Simulation summary

Y6AlGaN8 (C2/m)
functional: PBE
volume of the unit cell: 426.7 Å³
number of formula units Z: 2
volume per atom: 13.33 Å³

CoNiP6 (C2/m)
functional: r²SCAN
cell volume: 464.0 Å³
number of formula units Z: 4
volume per atom: 14.50 Å³

potassium pentafluoroaluminate (P4/mmm)
functional: PET-MAD-S 1.6+D3(BJ) (machine-learned potential)
volume of the conventional unit cell: 125.8 Å³
number of formula units Z: 1

ordered Cu2MgSi0.5Ge0.5Se1.5S2.5 (Cm)
functional: HSE06
volume of the conventional unit cell (32 atoms): 650.8 Å³

BaSr2As2 (P-3m1)
functional: WC
unit cell volume: 176.5 Å³
number of formula units Z: 1
volume per atom: 35.31 Å³

Co4Pt5In (P4/mmm)
functional: r²SCAN
unit-cell volume (Z = 1): 141.8 Å³
volume per atom: 14.18 Å³

Ni4Co3V9B18N18Cl32 (Cm)
functional: r2SCAN+rVV10
unit cell volume: 2752 Å³
number of formula units Z: 2

B2 PdCu
functional: OFR2
unit cell volume: 26.06 Å³
number of atoms in the cell: 2

Mg2SiTe4 (I-42m)
functional: PET-MAD-S 1.6 (machine-learned potential)
volume of the conventional unit cell (14 atoms): 485.3 Å³

SnGeSi4 (Imm2)
functional: LDA
unit cell volume (Z = 2): 264.9 Å³

InAl5 (P2/m)
functional: PBE+D3
volume of the unit cell (6 atoms): 107.2 Å³
volume per atom: 17.87 Å³

K2Ca5S2 (P-3m1)
functional: r2SCAN+rVV10
volume of the unit cell: 341.7 Å³
number of atoms in the cell: 9